Calculated properties

Task: estimate the r²SCAN, Reuss's bound at 300 K result for Nb4NiGe (space group I422).
Answer: Reuss bulk modulus at 300 K by r2SCAN 192.3 GPa